Simulation summary

Task: estimate the r2SCAN meta-GGA result for Fr2CsAgF6 (francium cesium silver fluoride) [Fm-3m].
Answer: lattice constant a 9.676 Å, density 5.871 g/cm³ and mean distance to the nearest neighbour 2.425 Å

Task: estimate the SCAN+rVV10 result for the point defect In_Hf in Sr2HfPtO6 (strontium hafnium platinum oxide) [C2/m] (on 1 of 4 sublattice sites) (remark: doubtful: it includes the strain energy of another functional's geometry).
Answer: substitution energy 7.88 eV

Q: What does r2SCAN meta-GGA give for the neutral point defect Ga_Co in intermetallic BaCo2Ga3 [Cmcm] (simulation box of 24 atoms)?
A: The density of states within about 0.4 eV of the Fermi level is 0.648 states/eV per atom.

Task: estimate the r2SCAN meta-GGA result for Ti2NiPt2CuZn2 [P-4m2].
Answer: net magnetic moment 0.00 μB/atom

Q: What does r2SCAN meta-GGA give for intermetallic TiRh2Pd [P4/mmm]?
A: The unscreened plasma energy of free electrons is 5.43 eV, the least unscreened plasma energy over polarisations is 5.17 eV, the lowest plasmon is 9.47 eV, the sunlight absorbed by an opaque piece is 35 %, the daylight through a 10 nm film is 8 % and the width of hyperbolic range is 0.00 eV.

Task: estimate the r2SCAN meta-GGA result for intermetallic SrAuIn [Pnma].
Answer: rms displacement at 298 K (In, a) 0.115 Å, rms displacement at 298 K (In, b) 0.105 Å and rms displacement at 298 K (In, c) 0.104 Å

Q: What does HSE06 with spin-orbit coupling where it matters, over all directions give for BeSiAsP [Cc] (carriers: electrons)?
A: The mean electron effective mass is 0.35 m_e.

Task: estimate the r²SCAN+U result for AgMgCo2F8 (silver magnesium cobalt fluoride) [Amm2].
Answer: formation energy -2.44 eV/atom

Task: estimate the r2SCAN meta-GGA result for Li4PaU3S8 (lithium protactinium uranium sulfide) [R-3m].
Answer: net magnetic moment 0.00 μB/atom

When BiAlO3 (perovskite, R3c) is measured, the density is 8.201 g/cm³ (from unit-cell volume).
Task: estimate the r2SCAN meta-GGA result for BiAlO3 (bismuth aluminum oxide) [P21/c].
Answer: energy above hull 103 meV/atom, cohesive energy 5.09 eV/atom, density 6.80 g/cm³ and formation energy with spin-orbit coupling -2.122 eV/atom

Task: estimate the r²SCAN+rVV10 with HSE06 band edges result for the point defect Cu_Sb in chalcostibite copper antimony disulphide [Pnma] (remark: further charges may be stable).
Answer: unpaired electrons (charge -1) 1, unpaired electrons (charge -2) 0.00 and unpaired electrons (charge -4) 0.00

Q: What does GGA-PBEsol give for intermetallic LaPt4Ag [F-43m] (remark: without LO-TO splitting)?
A: The highest zone-center phonon frequency is 237 cm-1.

Task: estimate the r²SCAN+rVV10 with HSE06 band edges result for Cu on Be's site in α-BeI2 [Ibam].
Answer: transition level above valence band (+1/0) 0.28 eV, transition level below conduction band (+1/0) 4.50 eV, transition level above valence band (0/-1) 1.58 eV and transition level below conduction band (0/-1) 3.20 eV

Task: estimate the r2SCAN meta-GGA result for intermetallic LaZn [Pnma].
Answer: interband ε2 (0.5 eV) 42, interband ε2 (0.75 eV) 34, interband ε2 (1 eV) 34, interband ε2 (1.25 eV) 35, interband ε2 (1.5 eV) 34 and interband ε2 (2 eV) 27

Task: estimate the r2SCAN meta-GGA result for VPd5Pt2 [Pbam].
Answer: plasma frequency 3.55 eV, rms Fermi velocity 2.71 ×10⁵ m/s, resistivity times mean free path 12.4 ×10⁻¹⁶ Ω m², lowest plasma frequency 3.03 eV, highest plasma frequency 4.29 eV and resistivity times mean free path along best axis 9.28 ×10⁻¹⁶ Ω m²

Q: What does PBEsol + SOC give for intermetallic Pt2In3 [P-3m1]?
A: The electron phonon coupling lambda is 0.21, the three lowest branches share of lambda is 35 %, the superconducting temperature is 0.00 K, the superconducting temperature anisotropic is 0.00 K, the Sommerfeld coefficient with phonon enhancement is 2.9 mJ/(K² mol of formula units) and the states of both spins at Fermi level is 0.20 per eV per atom.

Task: estimate the r²SCAN+rVV10 result for C10H8CaCuO11 [C2/c].
Answer: hole mass (at 16° from a) 3.7 m_e and hole mass (at 16° from the normal to the ab plane) 25 m_e

Task: estimate the r2SCAN meta-GGA result for bismuth(III) fluoride (BiF3) [Pnma].
Answer: static dielectric constant 51.1

Q: What does r²SCAN+D3(BJ) give for a (10-10)-oriented surface of Sc3As2S [P-3m1] (9.8 Å thick)?
A: The density of states within about 0.2 eV of the Fermi level is 0.704 states/eV per atom.

Task: estimate the r2SCAN meta-GGA result for GaAl3N4 (gallium aluminum nitride) [P-43m].
Answer: rms displacement along one axis at 298 K (Ga) 0.055 Å, rms displacement along one axis at 298 K (Al) 0.056 Å and rms displacement along one axis at 298 K (N) 0.059 Å

Q: What does diffusion Monte Carlo on cohesion (with LDA's fixed nodes, against r²SCAN) give for B4N4Se3 [P2]?
A: The correction by diffusion Monte Carlo to the cohesive energy is -0.03 eV per atom.

Task: estimate the r²SCAN+U ΔSCF, scaled to measurement result for LiSr2Mg2AlN4 [P21/c].
Answer: estimated energy of Ce³⁺'s lowest 4f-5d absorption 1.85 eV

Task: estimate the r2SCAN meta-GGA result for intermetallic LaPtCuAl2 [P4/nmm].
Answer: resistivity times mean free path along worst axis 25.7 ×10⁻¹⁶ Ω m²

Q: What does r2SCAN meta-GGA give for intermetallic Y2HfCo [Pnma]?
A: The formation energy is 0.00 eV/atom.